formula & space group & method & result \\
\hline
TlNiCoCl6 & P312 & r²SCAN+U+rVV10 & J$_{s}$ 0.10 T \\
Pa$_{2}$NpO$_{7}$ & R-3m & r2SCAN & J$_{s}$ 0.26 T \\
RbNiCrCl6 & P312 & r²SCAN+U+rVV10 & J$_{s}$ 0.048 T \\
ZnRhTeO$_{6}$ & P-31c & r2SCAN & J$_{s}$ 0.12 T; degree of spin polarisation at the Fermi energy -100 % \\
FeNi6Au & P4/mmm & r2SCAN & J$_{s}$ 0.91 T; degree of spin polarisation at the Fermi energy -59 % \\
SrEuSi$_{2}$N$_{4}$ & I-4 & r2SCAN & J$_{s}$ 0.78 T \\
Nb$_{6}$RhSb & Pm-3 & r2SCAN & J$_{s}$ 0.075 T; degree of spin polarisation at the Fermi energy 11 % \\
LiCa$_{2}$HgF$_{8}$ & P-1 & r2SCAN & J$_{s}$ 0.073 T \\